- CoTi [P-3m1]: MACE-MPA-0 (machine-learned potential) volume of the unit cell 82.17 Å³, number of formula units Z 3
- Ni4 Sb3 Te5 [#146]: r2SCAN unit cell volume (hexagonal axes) 768.6 Å³, number of atoms in the cell 36, volume per atom 21.35 Å³
- Mo4HgPb [C2/m]: vdW-DF-C09 volume of the unit cell 208.1 Å³, number of atoms in the cell 12, volume per atom 17.34 Å³
- Mg2 S5 Zn3 [#160]: PBEsol volume of the conventional unit cell (hexagonal axes) 614.8 Å³, number of formula units Z 3
- Co3 Pd2 Si5 [#123]: PBEsol cell volume (Z = 1) 117.3 Å³
- LiGaSnSe4 [C2]: r2SCAN unit cell volume (Z = 2) 373.5 Å³
- Mn3Fe2 [R-3m]: r2SCAN cell volume (hexagonal axes) 202.7 Å³, number of atoms in the cell 15
- Ca1 Se4 Sr1 [#12]: SevenNet-l3i5 (machine-learned potential) unit-cell volume 343.9 Å³, number of formula units Z 2
- Cu2 Sr1 Te4 Th1 [#12]: HSEsol volume of the unit cell 474.6 Å³, number of atoms in the cell 16
- rock-salt VC [#225]: PBEsol volume of the conventional unit cell (8 atoms) 69.90 Å³
- Al1 Cd1 Cl1 S2 [#10]: LDA volume of the unit cell 107.9 Å³, number of atoms in the cell 5, volume per atom 21.57 Å³
- S1 Zr2 [#164]: PET-MAD-S 1.6 (machine-learned potential) cell volume (Z = 1) 60.96 Å³
- Ge3 Hf3 Pt2 [#63]: r2SCAN conventional cell volume 556.8 Å³, number of atoms in the cell 32
- Bi1 Cu5 O5 [#12]: r2SCAN conventional cell volume 257.6 Å³, number of formula units Z 2
- LaPd2Zn2 [Fmmm]: MACE-MPA-0 (machine-learned potential) unit-cell volume (Z = 4) 397.8 Å³, volume per atom 19.89 Å³
- Ge5 P16 Si7 [#1]: PET-MAD-S 1.6 (machine-learned potential) volume of the conventional unit cell 596.3 Å³, number of formula units Z 1